Simulation summary

Within r2SCAN+U, orthorhombic Ba2Co(SeO3)2Cl2 (space group Pnnm) is found to have a hole eff. mass (b direction) of 11 mₑ, a hole eff. mass (a direction) of 21 mₑ and an effective hole mass along the crystallographic c axis of 25 mₑ.

tetragonal Ba(OH)Br·2H2O (space group P4/nmm) was studied in DFT-HSE06, where its high-frequency relative permittivity equals 2.83, its n equals 1.68, its linear birefringence equals 0.052, its below-bandgap Fresnel reflectance equals 0.065 and its electronic polarizability equals 10.8 Å³ per formula unit.

monoclinic Zr2ON2 (space group C2/m) was studied in r2SCAN shifted to the HSE06 gap, where its refractive index at 589 nm at 40° to the c axis equals 2.45, its refractive index at 589 nm in a direction 14° from the a axis equals 2.61 and its refractive index nb at 589 nm equals 3.08.

Within r2SCAN+U, elpasolite Cs2NaCeF6 is found to have a main component Vzz of the EFG tensor at Cs of 0.00 ×10²¹ V/m², a main component Vzz of the EFG tensor at Na of 0.00 ×10²¹ V/m², a main component Vzz of the EFG tensor at Ce of 0.00 ×10²¹ V/m², a main component Vzz of the EFG tensor at F of 0.13 ×10²¹ V/m² and an electric field gradient asymmetry η at the fluorine nucleus of 0.00.

Co-B amorphous alloy (33 at.% B, balance Co) was studied in DFT-r2SCAN (remark: a learned potential made the glass), where its specific heat capacity in the harmonic approximation at 500 K equals 0.534 J g⁻¹ K⁻¹ and its specific heat capacity in the harmonic approximation at 600 K equals 0.547 J g⁻¹ K⁻¹.

rhombohedral K4MgU3N8 (space group R-3m) was studied in DFT-r2SCAN, where its ΔE_hull equals 14 meV/atom, its E_coh equals 4.80 eV per atom, its calculated density equals 6.40 g cm⁻³ and its SOC-corrected formation energy equals -1.101 eV per atom.

Within DFT-r2SCAN, tetragonal CrPd14Cu (space group P4/mmm) is found to have a site-projected magnetic moment of Cr of 3.23 μ_B.

Within DFT-PBEsol, monoclinic Ca4H6BrCl (space group C2/m) (remark: without LO-TO splitting) is found to have a highest optical phonon frequency at Γ of 1123 cm-1.